Simulation summary

1. YbMnF5 (C2/c): r2SCAN+U field gradient Vzz (Mn) 4.02 ×10²¹ V/m², field gradient's asymmetry (Mn) 0.25, quadrupole coupling size (Mn) 32.1 MHz, highest NQR line (Mn) 9.51 MHz